Calculations on Ga$_{3}$AlNAs$_{3}$ in P3m1, no. 156 with optB88-vdW yield a unit cell volume of 167.0 Å³ and a number of atoms in the cell of 8.
With rev-vdW-DF2, we obtain for half-Heusler HfCoSb in F$\bar{4}$3m, no. 216 a unit cell volume of 219.5 Å³ and a number of atoms in the cell of 12.
With DFT (PBEsol), we obtain for RbCeS$_{2}$ in R$\bar{3}$m, no. 166 a unit cell volume (hexagonal axes, Z = 3) of 340.4 Å³.
With DFT (PBE), we obtain for K$_{2}$NiAs$_{2}$ in Cmcm, no. 63 a unit cell volume (Z = 4) of 545.8 Å³.
With r2SCAN+rVV10, we obtain for Ag2HgGeTe4 in I-4 a unit cell volume of 507.0 Å³, a number of formula units Z of 2 and a volume per atom of 31.69 Å³.
With SevenNet-l3i5 (machine-learned potential), we obtain for Au$_{2}$AgPd in P$\bar{6}$m2, no. 187 a unit cell volume (4 atoms) of 69.73 Å³.
With r2SCAN+rVV10, we obtain for Na$_{2}$AgF$_{6}$ in P2$_{1}$/c, no. 14 a unit cell volume of 245.3 Å³ and a number of atoms in the cell of 18.
Calculations on InGaPAs in Pmm2, no. 25 with r2SCAN meta-GGA yield a unit cell volume of 96.90 Å³ and a number of formula units Z of 1.
Calculations on Mg$_{3}$PtZn$_{3}$Ge$_{2}$ in P$\bar{6}$2m, no. 189 with r2SCAN+rVV10 yield a unit cell volume (9 atoms) of 152.9 Å³.
Calculations on BaHg$_{2}$AlGe in C2, no. 5 with DFT (PBEsol) yield a unit cell volume of 245.8 Å³, a number of formula units Z of 2 and a volume per atom of 24.58 Å³.
Calculations on InIrO in P$\bar{3}$, no. 147 with r2SCAN meta-GGA yield a unit cell volume of 1070 Å³, a number of atoms in the cell of 72 and a volume per atom of 14.86 Å³.
With r2SCAN meta-GGA, we obtain for InAu$_{2}$SnBi in C2/m, no. 12 a unit cell volume (Z = 4) of 506.5 Å³.
With DFT-LDA, we obtain for ordered ZnS$_{0.5}$Se$_{0.5}$ in P3m1, no. 156 a unit cell volume of 79.80 Å³ and a number of atoms in the cell of 4.
Calculations on SrAl$_{4}$Sb$_{2}$O$_{12}$ in I4/m, no. 87 with r2SCAN meta-GGA yield a unit cell volume of 842.1 Å³ and a number of atoms in the cell of 76.
Calculations on CdSe in R3m, no. 160 with Stillinger-Weber (force field) yield a unit cell volume (hexagonal axes, 36 atoms) of 996.5 Å³.
Calculations on MgScAlO$_{4}$ in R3m, no. 160 with r2SCAN+rVV10 yield a unit cell volume (hexagonal axes) of 224.8 Å³ and a number of formula units Z of 3.
With r2SCAN-L, we obtain for Zn$_{2}$PbO$_{4}$ in Cmmm, no. 65 a unit cell volume of 178.6 Å³ and a number of formula units Z of 2.
With PBE+D3, we obtain for 2H-SnS$_{2}$ a unit cell volume (Z = 1) of 69.79 Å³.
With r2SCAN+rVV10, we obtain for Cu$_{2}$HgGeTe$_{2}$Se$_{2}$ in C2, no. 5 a unit cell volume (Z = 2) of 407.2 Å³ and a volume per atom of 25.45 Å³.
With PET-OMat-S (machine-learned potential), we obtain for V$_{2}$CrMo in P4/mmm, no. 123 a unit cell volume (4 atoms) of 53.91 Å³ and a volume per atom of 13.48 Å³.
Calculations on ordered Ca$_{4}$NPTe$_{0.5}$Se$_{0.5}$ in Amm2, no. 38 with MACE-MPA-0 (machine-learned potential) yield a unit cell volume (28 atoms) of 662.4 Å³.
With r2SCAN meta-GGA, we obtain for LaNiBN in P4/nmm, no. 129 a unit cell volume of 103.8 Å³, a number of formula units Z of 2 and a volume per atom of 12.98 Å³.
With r2SCAN-L, we obtain for LaPt$_{4}$Ni in P6/mmm, no. 191 a unit cell volume of 217.0 Å³ and a number of formula units Z of 2.
Calculations on Bi2CdS4 in I-42d with DFT (PBE) yield a unit cell volume (Z = 4) of 757.9 Å³.